Calculated properties

Within r2SCAN+rVV10, the mercury fluoride HgF<sub>2</sub> (space group #62) is found to have a magnetic moment of 0.00 μB per formula unit.
MnCo<sub>2</sub>Ga<sub>3</sub> intermetallic (space group #123) was studied in HSE06 (remark: other calculations of this phase find no net moment), where its magnetic moment per formula unit equals 5.93 μB.
Within PBE+U, the lithium chromium iron oxide Li<sub>3</sub>Cr<sub>2</sub>Fe<sub>2</sub>O<sub>8</sub> (space group #12) (remark: other calculations of this phase find no net moment) is found to have a net moment of 15.0 μB/formula unit.
Within SCAN, Sc3O (space group P-3m1) (remark: the magnetic order is undecided) is found to have a magnetic moment of 0.15 μB per formula unit.
the iron nickel fluoride FeNiF<sub>6</sub> (space group #148) was studied in MVS (remark: doubtful: the cells may be in different spin or electronic states, so their differences needn't come from the stated change; other calculations of this phase find no net moment), where its net moment per formula unit equals 6.00 μB.
Within r2SCAN+rVV10, the potassium strontium copper phosphide KSr<sub>9</sub>Cu<sub>9</sub>P<sub>9</sub> (space group #160) (remark: the magnetic order is undecided) is found to have a net moment per formula unit of 0.35 μB.
CrIr3 (space group Pm-3m) was studied in WC, where its magnetic moment equals 1.13 μB per formula unit.
Y8As3I8 (space group R-3m) was studied in r2SCAN+rVV10, where its total spin moment equals 0.00 μB per formula unit.
Within rSCAN, the strontium ruthenium iron oxide Sr<sub>2</sub>RuFeO<sub>6</sub> (space group #123) (remark: other calculations of this phase find no net moment) is found to have a magnetic moment of 6.98 μB/formula unit.
the lanthanum cobalt nitride LaCoN<sub>3</sub> (space group #12) was studied in r2SCAN, where its magnetic moment equals 0.00 μB per formula unit.
Within r2SCAN, orthorhombic Ni<sub>2</sub>Ge is found to have a magnetic moment of 0.00 μB per formula unit.
Cu<sub>3</sub>AgBr<sub>4</sub>Cl<sub>4</sub> (space group #12) was studied in LDA, where its net magnetic moment equals 0.00 μB/formula unit.
DyBiSbAsSe<sub>6</sub> (space group #11) was studied in r2SCAN+rVV10 (remark: 4f moments left out), where its total magnetic moment equals 0.00 μB per formula unit.
Within r2SCAN+rVV10, InSnBSe<sub>5</sub> (space group #2) is found to have a magnetic moment per formula unit of 0.00 μB.
Fe<sub>7</sub>Ni intermetallic (space group #229) was studied in RPBE, where its magnetic moment equals 18.64 μB per formula unit.
Within r2SCAN, RhPdCuSn intermetallic (space group #216) is found to have a total magnetic moment per formula unit of 0.00 μB.
Within r2SCAN, the manganese niobium nitride MnNb<sub>4</sub>N<sub>5</sub> (space group #25) is found to have a magnetic moment per formula unit of 0.00 μB.
Within r2SCAN+rVV10, K2LiAlP2 (space group Ibam) is found to have a M<sub>tot</sub> per f.u. of 0.00 μB.
Within HSE06, La<sub>3</sub>BiThO<sub>4</sub>Te (space group #129) is found to have a total magnetic moment per formula unit of 0.00 μB.
Within r2SCAN, RbAc5P4Te2 (space group P-3m1) is found to have a net magnetic moment of 0.00 μB/formula unit.
the europium copper phosphide EuCu<sub>4</sub>P<sub>3</sub> (space group #123) was studied in r2SCAN+rVV10 (remark: the magnetic order is undecided), where its net moment equals 6.63 μB/formula unit.
Within r2SCAN, the potassium lanthanum rhodium oxide KLaRhO<sub>3</sub> (space group #12) is found to have a magnetic moment of 0.00 μB per formula unit.
Within r2SCAN, the sodium manganese vanadium selenide Na<sub>2</sub>MnV<sub>2</sub>Se<sub>6</sub> (space group #12) is found to have a magnetic moment of 7.00 μB per formula unit.
the manganese antimonide MnSb (space group #194) was studied in r2SCAN, where its net magnetic moment equals 3.36 μB/formula unit.